First-principles data

compound, space group, functional, remark, ω_max(Γ) [1/cm]
Pt3P2S8, "P-3m1, No. 164", r2SCAN+rVV10, without LO-TO splitting, 732